Computed values

compound & space group & method & result \\
\hline
rhombohedral ZrSi5N8 & R-3m & DFT (r2SCAN) & volume of the unit cell (hexagonal axes, 42 atoms) 387.7 Å³ \\
CuAsSe2 & Pnma & r2SCAN+D3(BJ) & volume of the conventional unit cell (Z = 4) 346.5 Å³ \\
rhombohedral Pt2Ga5 & R-3m & DFT-PBEsol & conventional cell volume (hexagonal axes) 369.5 Å³; number of atoms in the cell 21 \\
CrNi5 & Cmmm & DFT (r2SCAN) & unit cell volume 130.1 Å³; number of formula units Z 2 \\
monoclinic W6C5 & C2/m & PET-OMat-S (machine-learned potential) & unit cell volume 243.0 Å³; number of atoms in the cell 22 \\
KIrF6 & R-3m & hybrid DFT (HSE06) & cell volume V (hexagonal axes, 24 atoms) 387.0 Å³ \\
Ba3SiSe5 & P63mc & DFT (r2SCAN) & cell volume V 636.8 Å³; number of formula units Z 2; volume per atom 35.38 Å³ \\
tetragonal CaSbNO2 & I4/mcm & sX-LDA & volume of the unit cell (20 atoms) 226.2 Å³ \\
rhombohedral GaAl3P2Sb2 & R3m & r2SCANh & cell volume (hexagonal axes) 590.0 Å³; number of formula units Z 3 \\
orthorhombic LaY2Al & Amm2 & DFT (r2SCAN) & volume of the unit cell 456.6 Å³; number of formula units Z 4; volume per atom 28.54 Å³ \\
hexagonal magnesium cyanamide & P6_3/mmc & PET-MAD-S 1.6 (machine-learned potential) & unit-cell volume 87.05 Å³; number of atoms in the cell 8; volume per atom 10.88 Å³ \\
orthorhombic tantalum nickel sulfide & Cmcm & DFT (LDA) & cell volume (32 atoms) 574.5 Å³ \\
monoclinic BaRh2SiS6 & C2/m & DFT (r2SCAN) & volume of the conventional unit cell (20 atoms) 443.4 Å³; volume per atom 22.17 Å³ \\
zinc-blende BeSe & F-43m & DFT (LDA) & cell volume V 131.2 Å³; number of atoms in the cell 8; volume per atom 16.40 Å³ \\
monoclinic lithium manganese(III) oxide & C2 & DFT (r2SCAN) & unit cell volume 142.7 Å³; number of formula units Z 4; volume per atom 8.920 Å³ \\
AgTlVF6 & F-43m & PET-OMat-S (machine-learned potential) & volume of the conventional unit cell (Z = 4) 657.7 Å³; volume per atom 18.27 Å³ \\